Computed values

Sn2Ru in I4/mcm, no. 140 / HSE06 hybrid DFT / cell volume (Z = 4) 231.1 Å³